First-principles data

| Compound | Space group | Case | Theory | Remark | Result |
|---|---|---|---|---|---|
| LiZn(CO3)(OH) | Pmn2_1, no. 31 | substitutional N on the O site, position 2a, x/a = 0, y/b = 0.15, z/c = 0.2 | r²SCAN with HSE06 band edges | further charges may be stable | number of unpaired electrons in the 0 charge state 1; number of unpaired electrons in the -1 charge state 0.00 |
| CdAlSbTe | R3m, no. 160 | substitutional Cr on the Al site | r²SCAN+rVV10 with HSE06 band edges | - | number of unpaired electrons in the +1 charge state 2; number of unpaired electrons in the 0 charge state 3; number of unpaired electrons in the -1 charge state 4; number of unpaired electrons in the -2 charge state 5 |
| CaGe2O5 | P-1 | Li on Ca's site | r²SCAN with HSE06 band edges | further charges may be stable | number of unpaired electrons in the 0 charge state 1; number of unpaired electrons in the -1 charge state 0.00 |
| Sr2ZnPdO5 | Cmc2_1, no. 36 | substitutional N on the O site, position 4a, x/a = 0, y/b = 0.27, z/c = 0.03 | r²SCAN with HSE06 band edges | - | number of unpaired electrons in the +1 charge state 0.00; number of unpaired electrons in the 0 charge state 1; number of unpaired electrons in the -1 charge state 0.00 |